Zr5Sn3N (P6_3/mcm) was studied in r²SCAN, where its plasma energy ħω_p equals 2.46 eV, its vF,rms equals 3.03 ×10⁵ m/s, its electrical resistivity times electron MFP equals 26.6 ×10⁻¹⁶ Ω m², its lowest plasma frequency ωp equals 2.11 eV, its ωp,max equals 3.04 eV and its ρ0λ along the best axis equals 18.8 ×10⁻¹⁶ Ω m².
Sr2Cu3AgGa4 (P-4m2) was studied in r²SCAN, where its plasma energy ħω_p equals 5.47 eV, its vF,rms equals 6.96 ×10⁵ m/s, its electrical resistivity times electron MFP equals 11.9 ×10⁻¹⁶ Ω m², its lowest plasma frequency ωp equals 4.18 eV, its ωp,max equals 6.02 eV and its ρ0λ along the best axis equals 9.55 ×10⁻¹⁶ Ω m².
La2YPd4Sn3 (P-4m2) was studied in r²SCAN, where its plasma energy ħω_p equals 3.07 eV, its vF,rms equals 3.19 ×10⁵ m/s, its electrical resistivity times electron MFP equals 20.3 ×10⁻¹⁶ Ω m², its lowest plasma frequency ωp equals 1.96 eV, its ωp,max equals 3.50 eV and its ρ0λ along the best axis equals 15.8 ×10⁻¹⁶ Ω m².
Within r²SCAN, Li4Sm3Ge4 (Immm) is found to have a plasma energy ħω_p of 2.78 eV, a vF,rms of 5.16 ×10⁵ m/s, an electrical resistivity times electron MFP of 34.5 ×10⁻¹⁶ Ω m², a lowest plasma frequency ωp of 2.22 eV, an ωp,max of 3.45 eV and a ρ0λ along the best axis of 22.4 ×10⁻¹⁶ Ω m².
Within r²SCAN+rVV10, Mn3RhTe8 (R-3m) is found to have a plasma energy ħω_p of 3.22 eV, a vF,rms of 5.30 ×10⁵ m/s, an electrical resistivity times electron MFP of 26.6 ×10⁻¹⁶ Ω m², a lowest plasma frequency ωp of 2.43 eV, an ωp,max of 3.55 eV and a ρ0λ along the best axis of 22.4 ×10⁻¹⁶ Ω m².
Within r²SCAN, MgAu5Bi (P4/mmm) is found to have a plasma energy ħω_p of 6.29 eV, a vF,rms of 9.93 ×10⁵ m/s, an electrical resistivity times electron MFP of 13.1 ×10⁻¹⁶ Ω m², a lowest plasma frequency ωp of 6.03 eV, an ωp,max of 6.41 eV and a ρ0λ along the best axis of 12.5 ×10⁻¹⁶ Ω m².
Within r²SCAN+rVV10, Cs3LiU2Se6 (C2/m) is found to have a plasma energy ħω_p of 0.38 eV, a vF,rms of 1.10 ×10⁵ m/s, an electrical resistivity times electron MFP of 402 ×10⁻¹⁶ Ω m², a lowest plasma frequency ωp of 0.06 eV, an ωp,max of 0.56 eV and a ρ0λ along the best axis of 194 ×10⁻¹⁶ Ω m².
Mg2Rh12As7 (P-6) was studied in r²SCAN, where its plasma energy ħω_p equals 2.03 eV, its vF,rms equals 2.14 ×10⁵ m/s, its electrical resistivity times electron MFP equals 29.7 ×10⁻¹⁶ Ω m², its lowest plasma frequency ωp equals 1.55 eV, its ωp,max equals 2.74 eV and its ρ0λ along the best axis equals 16.6 ×10⁻¹⁶ Ω m².
Ba6Ca7 (R-3m) was studied in r²SCAN, where its plasma energy ħω_p equals 0.98 eV, its vF,rms equals 1.76 ×10⁵ m/s, its electrical resistivity times electron MFP equals 94.8 ×10⁻¹⁶ Ω m², its lowest plasma frequency ωp equals 0.76 eV, its ωp,max equals 1.08 eV and its ρ0λ along the best axis equals 80.4 ×10⁻¹⁶ Ω m².
LaCuC (C2/m) was studied in r²SCAN, where its plasma energy ħω_p equals 3.52 eV, its vF,rms equals 3.94 ×10⁵ m/s, its electrical resistivity times electron MFP equals 17.3 ×10⁻¹⁶ Ω m², its lowest plasma frequency ωp equals 2.74 eV, its ωp,max equals 3.95 eV and its ρ0λ along the best axis equals 14.5 ×10⁻¹⁶ Ω m².
Within r²SCAN, Ca2ScMgO (P4/mmm) is found to have a plasma energy ħω_p of 2.79 eV, a vF,rms of 3.82 ×10⁵ m/s, an electrical resistivity times electron MFP of 27.5 ×10⁻¹⁶ Ω m², a lowest plasma frequency ωp of 2.25 eV, an ωp,max of 3.64 eV and a ρ0λ along the best axis of 19.9 ×10⁻¹⁶ Ω m².
Nb3Te4Se2 (P3m1) was studied in r²SCAN+rVV10, where its plasma energy ħω_p equals 1.25 eV, its vF,rms equals 1.96 ×10⁵ m/s, its electrical resistivity times electron MFP equals 70.3 ×10⁻¹⁶ Ω m², its lowest plasma frequency ωp equals 0.09 eV, its ωp,max equals 1.54 eV and its ρ0λ along the best axis equals 46.9 ×10⁻¹⁶ Ω m².
Ti2NiZn2 (P4/nmm) was studied in r²SCAN, where its plasma energy ħω_p equals 3.86 eV, its vF,rms equals 3.88 ×10⁵ m/s, its electrical resistivity times electron MFP equals 13.7 ×10⁻¹⁶ Ω m², its lowest plasma frequency ωp equals 1.52 eV, its ωp,max equals 4.61 eV and its ρ0λ along the best axis equals 9.68 ×10⁻¹⁶ Ω m².
Within r²SCAN, Pd2Au5In4 (P2/m) is found to have a plasma energy ħω_p of 5.49 eV, a vF,rms of 9.69 ×10⁵ m/s, an electrical resistivity times electron MFP of 16.5 ×10⁻¹⁶ Ω m², a lowest plasma frequency ωp of 5.06 eV, an ωp,max of 5.91 eV and a ρ0λ along the best axis of 13.6 ×10⁻¹⁶ Ω m².
Mg4PtAu3 (P4/mmm) was studied in r²SCAN, where its plasma energy ħω_p equals 7.51 eV, its vF,rms equals 11.5 ×10⁵ m/s, its electrical resistivity times electron MFP equals 10.5 ×10⁻¹⁶ Ω m², its lowest plasma frequency ωp equals 6.59 eV, its ωp,max equals 7.93 eV and its ρ0λ along the best axis equals 9.50 ×10⁻¹⁶ Ω m².
Within r²SCAN, ScMg4Zn7 (P3m1) is found to have a plasma energy ħω_p of 4.10 eV, a vF,rms of 5.57 ×10⁵ m/s, an electrical resistivity times electron MFP of 17.4 ×10⁻¹⁶ Ω m², a lowest plasma frequency ωp of 3.87 eV, an ωp,max of 4.21 eV and a ρ0λ along the best axis of 16.5 ×10⁻¹⁶ Ω m².
Within r²SCAN, Ca2AuGe2Si (Fmmm) is found to have a plasma energy ħω_p of 2.05 eV, a vF,rms of 5.07 ×10⁵ m/s, an electrical resistivity times electron MFP of 61.4 ×10⁻¹⁶ Ω m², a lowest plasma frequency ωp of 1.64 eV, an ωp,max of 2.23 eV and a ρ0λ along the best axis of 49.4 ×10⁻¹⁶ Ω m².
MnRu3Si2 (P4/mmm) was studied in r²SCAN, where its plasma energy ħω_p equals 3.74 eV, its vF,rms equals 3.86 ×10⁵ m/s, its electrical resistivity times electron MFP equals 16.4 ×10⁻¹⁶ Ω m², its lowest plasma frequency ωp equals 2.42 eV, its ωp,max equals 4.26 eV and its ρ0λ along the best axis equals 12.8 ×10⁻¹⁶ Ω m².
Within r²SCAN, CaNi2Sb (R-3m) is found to have a plasma energy ħω_p of 4.69 eV, a vF,rms of 5.38 ×10⁵ m/s, an electrical resistivity times electron MFP of 13.5 ×10⁻¹⁶ Ω m², a lowest plasma frequency ωp of 1.91 eV, an ωp,max of 5.58 eV and a ρ0λ along the best axis of 9.89 ×10⁻¹⁶ Ω m².
Within r²SCAN, CuAg2 (I4/mmm) is found to have a plasma energy ħω_p of 8.50 eV, a vF,rms of 12.5 ×10⁵ m/s, an electrical resistivity times electron MFP of 8.79 ×10⁻¹⁶ Ω m², a lowest plasma frequency ωp of 8.43 eV, an ωp,max of 8.62 eV and a ρ0λ along the best axis of 8.61 ×10⁻¹⁶ Ω m².
CaNi3Si2 (C2/m) was studied in r²SCAN, where its plasma energy ħω_p equals 3.60 eV, its vF,rms equals 3.50 ×10⁵ m/s, its electrical resistivity times electron MFP equals 14.4 ×10⁻¹⁶ Ω m², its lowest plasma frequency ωp equals 2.68 eV, its ωp,max equals 4.32 eV and its ρ0λ along the best axis equals 10.8 ×10⁻¹⁶ Ω m².
CaLaRh2Al4 (Amm2) was studied in r²SCAN, where its plasma energy ħω_p equals 3.69 eV, its vF,rms equals 5.08 ×10⁵ m/s, its electrical resistivity times electron MFP equals 19.2 ×10⁻¹⁶ Ω m², its lowest plasma frequency ωp equals 3.24 eV, its ωp,max equals 4.23 eV and its ρ0λ along the best axis equals 14.8 ×10⁻¹⁶ Ω m².
Ba2Cu4Sb3As (P-4m2) was studied in r²SCAN, where its plasma energy ħω_p equals 4.29 eV, its vF,rms equals 6.96 ×10⁵ m/s, its electrical resistivity times electron MFP equals 19.9 ×10⁻¹⁶ Ω m², its lowest plasma frequency ωp equals 2.25 eV, its ωp,max equals 5.01 eV and its ρ0λ along the best axis equals 14.9 ×10⁻¹⁶ Ω m².
Within r²SCAN, Mg2In3Ga (Pmm2) is found to have a plasma energy ħω_p of 8.19 eV, a vF,rms of 12.0 ×10⁵ m/s, an electrical resistivity times electron MFP of 9.25 ×10⁻¹⁶ Ω m², a lowest plasma frequency ωp of 7.46 eV, an ωp,max of 8.73 eV and a ρ0λ along the best axis of 8.24 ×10⁻¹⁶ Ω m².
TaNbGe4 (C2/m) was studied in r²SCAN, where its plasma energy ħω_p equals 5.47 eV, its vF,rms equals 8.21 ×10⁵ m/s, its electrical resistivity times electron MFP equals 14.2 ×10⁻¹⁶ Ω m², its lowest plasma frequency ωp equals 4.39 eV, its ωp,max equals 5.96 eV and its ρ0λ along the best axis equals 12.2 ×10⁻¹⁶ Ω m².
Ba2Pd4Zn3Sn (P-4m2) was studied in r²SCAN, where its plasma energy ħω_p equals 4.00 eV, its vF,rms equals 5.19 ×10⁵ m/s, its electrical resistivity times electron MFP equals 17.1 ×10⁻¹⁶ Ω m², its lowest plasma frequency ωp equals 2.51 eV, its ωp,max equals 4.56 eV and its ρ0λ along the best axis equals 13.1 ×10⁻¹⁶ Ω m².
Ca3Fe4Ge4 (I-43m) was studied in r²SCAN, where its plasma energy ħω_p equals 1.18 eV, its vF,rms equals 1.23 ×10⁵ m/s and its electrical resistivity times electron MFP equals 48.6 ×10⁻¹⁶ Ω m².
Within r²SCAN, Mg2Ni3Al9 (C2/c) is found to have a plasma energy ħω_p of 3.22 eV, a vF,rms of 5.38 ×10⁵ m/s, an electrical resistivity times electron MFP of 27.4 ×10⁻¹⁶ Ω m², a lowest plasma frequency ωp of 2.69 eV, an ωp,max of 3.63 eV and a ρ0λ along the best axis of 21.0 ×10⁻¹⁶ Ω m².
Within r²SCAN, Pu2Ru2CP2 (C2/m) is found to have a plasma energy ħω_p of 1.75 eV, a vF,rms of 1.75 ×10⁵ m/s, an electrical resistivity times electron MFP of 31.0 ×10⁻¹⁶ Ω m², a lowest plasma frequency ωp of 1.32 eV, an ωp,max of 2.31 eV and a ρ0λ along the best axis of 18.7 ×10⁻¹⁶ Ω m².
Ni2IrTe6 (C2/m) was studied in r²SCAN+rVV10, where its plasma energy ħω_p equals 3.31 eV, its vF,rms equals 5.55 ×10⁵ m/s, its electrical resistivity times electron MFP equals 27.6 ×10⁻¹⁶ Ω m², its lowest plasma frequency ωp equals 2.67 eV, its ωp,max equals 3.60 eV and its ρ0λ along the best axis equals 23.6 ×10⁻¹⁶ Ω m².
Mn3B4 (Immm) was studied in r²SCAN, where its plasma energy ħω_p equals 3.88 eV, its vF,rms equals 4.29 ×10⁵ m/s, its electrical resistivity times electron MFP equals 14.7 ×10⁻¹⁶ Ω m², its lowest plasma frequency ωp equals 3.07 eV, its ωp,max equals 4.33 eV and its ρ0λ along the best axis equals 12.0 ×10⁻¹⁶ Ω m².
PtSn (Pnma) was studied in r²SCAN, where its plasma energy ħω_p equals 4.74 eV, its vF,rms equals 8.72 ×10⁵ m/s, its electrical resistivity times electron MFP equals 19.9 ×10⁻¹⁶ Ω m², its lowest plasma frequency ωp equals 4.21 eV, its ωp,max equals 5.08 eV and its ρ0λ along the best axis equals 17.8 ×10⁻¹⁶ Ω m².